DFT results

Formula	Symmetry	Case	Functional	Result
NTi₃Zr	Pm-3m	neutral vacancy on the Zr sublattice, supercell size: 35 atoms	HSEsol	density of electronic states g(E) within roughly 0.4 eV on either side of the Fermi level 0.675 states/eV per atom
As₃Ga₂In₄N₃	P3m1	substitutional Cd on the In site (site 4 of 4), substituted fraction x = 1/16	HISS	density of electronic states g(E) within roughly 0.4 eV on either side of the Fermi level 0.089 states/eV per atom
Ag₄Ge₂MnNiS₈	Amm2	-	DFT-PBEsol	density of electronic states g(E) within roughly 0.4 eV on either side of the Fermi level 0.421 states/eV per atom; spin polarization P close to the Fermi level 4.66 %; highest spin moment of any atom 4.036 μ_B
Al₂C₅Hf₂Si₂	R3m	neutral Al antisite on the Hf site (6-fold site), supercell size: 44 atoms	OFR2	density of electronic states g(E) within roughly 0.4 eV on either side of the Fermi level 0.136 states/eV per atom
PbSiGe6	I-4	-	DFT-PBEsol	density of electronic states g(E) within roughly 0.4 eV on either side of the Fermi level 0.070 states/eV per atom; mixing enthalpy with respect to I-42d SiGe₃ and I-42d PbGe₃ 23.35 meV atom⁻¹
ScCu7O12	Im-3	-1.5% biaxial strain in the (110) plane	optPBE-vdW	density of electronic states g(E) within roughly 0.4 eV on either side of the Fermi level 0.404 states/eV per atom
marcasite-type N₂Ru	-	-	DFT-PBEsol	density of electronic states g(E) within roughly 0.4 eV on either side of the Fermi level 0.481 states/eV per atom; GH 186.9 GPa; Young's modulus E in the Hill approximation 472.2 GPa; VRH Poisson's ratio 0.263; polycrystalline longitudinal sound velocity 8.460 km/s; transverse sound velocity vt of the polycrystalline aggregate 4.795 km/s
Ge2Bi2S5	P-3m1	P-3m1 order with 14% unlike pairs	rev-vdW-DF2	density of electronic states g(E) within roughly 0.4 eV on either side of the Fermi level 0.210 states/eV per atom; energy relative to the P-3m1 ordering with 29% unlike pairs 34.29 meV atom⁻¹